First-principles data

Task: estimate the DFT (r2SCAN) result for Nb3GaC (Cmcm).
Answer: shear modulus μ 98 GPa and Young's modulus E 255 GPa

Q: What does DFT (r2SCAN) give for SrNi2Cu (R3m)?
A: The shear modulus μ is 33.6 GPa, the Young's modulus E is 87.7 GPa, the ν is 0.31, the calculated density is 6.04 g/cc, the K is 72.3 GPa and the A^U is 3.8.

Task: estimate the DFT (r2SCAN) result for LaPd4Te2 (P42/mnm).
Answer: shear modulus μ 30.9 GPa, Young's modulus E 84.9 GPa, ν 0.38, calculated density 9.59 g/cc, K 113 GPa and A^U 0.33

Q: What does DFT (r2SCAN) give for Ca2ZrIr4Ge3 (P-4m2)?
A: The shear modulus μ is 54.3 GPa, the Young's modulus E is 144 GPa, the ν is 0.33, the calculated density is 10.3 g/cc, the K is 141 GPa and the A^U is 0.33.

Q: What does DFT (r2SCAN) give for Nb4MoGe3 (I4/mcm)?
A: The shear modulus μ is 106 GPa, the Young's modulus E is 270 GPa, the ν is 0.28, the calculated density is 8.73 g/cc, the K is 200 GPa and the A^U is 0.12.

Task: estimate the DFT (r2SCAN) result for Mg4Pt5Cu (P4/mmm).
Answer: shear modulus μ 57.9 GPa, Young's modulus E 154 GPa, ν 0.33, calculated density 12.6 g/cc, K 148 GPa and A^U 2.5

Task: estimate the DFT (r2SCAN) result for TaPt5Si (P4/mmm).
Answer: shear modulus μ 74 GPa and Young's modulus E 202 GPa

Q: What does DFT (r2SCAN) give for Pt2TiIn (Pmmn)?
A: The shear modulus μ is 54.5 GPa, the Young's modulus E is 149 GPa, the ν is 0.37, the calculated density is 14 g/cc, the K is 185 GPa and the A^U is 1.2.

Task: estimate the DFT (r2SCAN) result for NaInF4 (P3_1).
Answer: shear modulus μ 29.4 GPa, Young's modulus E 75.2 GPa, ν 0.28, calculated density 4.54 g/cc, K 57.0 GPa and A^U 0.07

Task: estimate the DFT (r2SCAN) result for MnCo2Sn3 (Cmmm).
Answer: shear modulus μ 59 GPa and Young's modulus E 147 GPa

Task: estimate the DFT (r2SCAN) result for Ta2Ni2Pt (P4/mbm).
Answer: shear modulus μ 118 GPa, Young's modulus E 307 GPa, ν 0.30, calculated density 15.7 g/cc, K 258 GPa and A^U 0.15

Task: estimate the DFT (r2SCAN) result for MgCu4Sn-type PrMgNi4.
Answer: shear modulus μ 52.5 GPa, Young's modulus E 138 GPa, ν 0.31, calculated density 7.56 g/cc, K 123 GPa and A^U 0.12

Task: estimate the DFT (r2SCAN) result for Sc2IrPd3Si4 (P-4m2).
Answer: shear modulus μ 52.4 GPa, Young's modulus E 142 GPa, ν 0.36, calculated density 7.44 g/cc, K 164 GPa and A^U 0.54

Task: estimate the r2SCAN+U result for AgNiF5 (C2/c).
Answer: shear modulus μ 20.5 GPa, Young's modulus E 53.0 GPa, ν 0.29, calculated density 4.71 g/cc, K 42.4 GPa and A^U 12

Task: estimate the DFT (r2SCAN) result for V4CoRu5 (P4/mmm).
Answer: shear modulus μ 110 GPa, Young's modulus E 287 GPa, ν 0.31, calculated density 9.59 g/cc, K 246 GPa and A^U 0.02

Task: estimate the DFT (r2SCAN) result for YMg4Pt (Pmma).
Answer: shear modulus μ 31.0 GPa, Young's modulus E 78.8 GPa, ν 0.27, calculated density 4.72 g/cc, K 56.7 GPa and A^U 1.3